Calculated properties

orthorhombic Ti6Fe5Ge (space group Immm) by DFT (r2SCAN) -> net magnetic moment 2.67 μB per formula unit
tetragonal Cd5Te4Se (space group I-4) by r2SCAN+rVV10 -> net magnetic moment 0.00 μB per formula unit